{"compound": "Ni5SnSe2", "space_group": "Fmmm", "method": "PBEsol+DMFT", "Sommerfeld coefficient [mJ/(mol K²)]": 15.096}
{"compound": "Be3MoN3", "space_group": "No. 63", "method": "PBEsol+DMFT", "Sommerfeld coefficient [mJ/(mol K²)]": 7.420}
{"compound": "LaRhNiSi2", "space_group": "I-4m2", "system": "(100) surface, 6.1 Å film", "method": "PBEsol+DMFT", "Sommerfeld coefficient [mJ/(mol K²)]": 8.485}
{"compound": "BaRu2O6", "space_group": "No. 55", "method": "PBEsol+DMFT", "Sommerfeld coefficient [mJ/(mol K²)]": 19.449}
{"compound": "rutile vanadium dioxide (VO2)", "space_group": "No. 136", "method": "PBEsol+DMFT", "Sommerfeld coefficient [mJ/(mol K²)]": 21.189}
{"compound": "Co3Al", "space_group": "No. 187", "method": "PBEsol+DMFT", "Sommerfeld coefficient [mJ/(mol K²)]": 47.12}
{"compound": "γ′-TaCo3", "system": "(311) face, 4.3 Å film", "method": "PBEsol+DMFT", "Sommerfeld coefficient [mJ/(mol K²)]": 26.472}
{"compound": "TiCo3", "space_group": "No. 194", "system": "(0001) face, 6.2 Å film", "method": "PBEsol+DMFT", "Sommerfeld coefficient [mJ/(mol K²)]": 39.564}
{"compound": "cubic LaCuO3", "system": "at 4 GPa", "method": "PBEsol+DMFT", "Sommerfeld coefficient [mJ/(mol K²)]": 3.285}
{"compound": "CrB-type molybdenum monoboride (MoB)", "method": "PBEsol+DMFT", "Sommerfeld coefficient [mJ/(mol K²)]": 2.302, "experimental value": "MoB (phase not stated): Sommerfeld coefficient = 2.32 mJ/(mol K²)"}
{"compound": "PdNiIn2", "space_group": "No. 225", "method": "PBEsol+DMFT", "Sommerfeld coefficient [mJ/(mol K²)]": 4.300}
{"compound": "D0a MoNi3", "method": "PBEsol+DMFT", "Sommerfeld coefficient [mJ/(mol K²)]": 10.144}
{"compound": "Co4Cu3Al", "space_group": "No. 8", "method": "PBEsol+DMFT", "Sommerfeld coefficient [mJ/(mol K²)]": 56.344}
{"compound": "Mo4GeC2As", "space_group": "No. 187", "system": "on the lattice of Cr4GeC2As", "method": "PBEsol+DMFT", "Sommerfeld coefficient [mJ/(mol K²)]": 10.120}
{"compound": "Co2Ga2Se5", "space_group": "P-3m1", "system": "at 3 GPa", "method": "PBEsol+DMFT", "Sommerfeld coefficient [mJ/(mol K²)]": 42.453}
{"compound": "ordered Hf0.5Zr0.5Fe2", "space_group": "No. 216", "system": "+2% uniaxial strain along [001]", "method": "PBEsol+DMFT", "Sommerfeld coefficient [mJ/(mol K²)]": 26.919}